HfTiMoN (P4/nmm); r²SCAN; conventional cell volume: 111.9 Å³; number of formula units Z: 2
C6N6O3 (P21); PET-OMAD-S+D3(BJ) (machine-learned potential); conventional cell volume (30 atoms): 391.3 Å³; volume per atom: 13.04 Å³
Pd2Ga (Pnma); PBEsol; conventional cell volume (12 atoms): 172.1 Å³
tetragonal ScAl₁₉As₂₀ (P4̄, #81); r²SCAN; conventional cell volume (Z = 1): 926.0 Å³
orthorhombic ZnSiN₂ (Pna2₁, #33); PBE; conventional cell volume (Z = 4): 169.1 Å³; volume per atom: 10.57 Å³
cubic B₄AsN₃ (P4̄3m, #215); MACE-MPA-0+D3(BJ) (machine-learned potential); conventional cell volume (Z = 1): 61.97 Å³
Cs2BO3 (P63/mmc); r²SCAN; conventional cell volume: 272.6 Å³; number of formula units Z: 2; volume per atom: 22.72 Å³
L11 NiCu; MEAM (force field); conventional cell volume (hexagonal axes): 68.07 Å³; number of atoms in the cell: 6
L12 NbIr₃; SCAN; conventional cell volume (4 atoms): 57.70 Å³
CaMoO4 (I41/amd); TPSS; conventional cell volume (24 atoms): 367.6 Å³
hexagonal CaCuAl (P6̄m2, #187); r²SCAN; conventional cell volume (3 atoms): 63.96 Å³; volume per atom: 21.32 Å³
NaCuSnN2 (P-4m2); PET-MAD-S 1.6 (machine-learned potential); conventional cell volume: 77.14 Å³; number of atoms in the cell: 5